Simulation summary

Q: What does BLYP give for In2BN3 in P63mc?
A: The unit cell volume (Z = 2) is 162.5 Å³.

Task: estimate the r²SCAN result for CsRbSn2O3 in R-3m, #166.
Answer: volume of the conventional unit cell (hexagonal axes) 528.0 Å³, number of atoms in the cell 21 and volume per atom 25.14 Å³

Q: What does PET-OMat-S+D3(BJ) (machine-learned potential) give for Lu2S2BrI in Pmm2, #25?
A: The unit cell volume is 174.7 Å³ and the number of formula units Z is 1.

Q: What does PBEsol give for Tl2VF6 in Fm-3m?
A: The unit cell volume is 606.1 Å³ and the number of atoms in the cell is 36.

Task: estimate the r²SCAN result for 6H-LiBa3Ir2O9.
Answer: unit cell volume 414.9 Å³ and number of atoms in the cell 30

Q: What does MACE-MPA-0 (machine-learned potential) give for MgZn5S3Te3 in P3m1?
A: The volume of the conventional unit cell is 305.7 Å³ and the number of atoms in the cell is 12.

Q: What does PET-MAD-S 1.6 (machine-learned potential) give for WMoSe6 in P4/mmm, #123?
A: The unit cell volume (8 atoms) is 234.0 Å³ and the volume per atom is 29.25 Å³.

Task: estimate the PBEsol result for Tl6Si5 in R-3c.
Answer: volume of the conventional unit cell (hexagonal axes) 1659 Å³ and number of formula units Z 6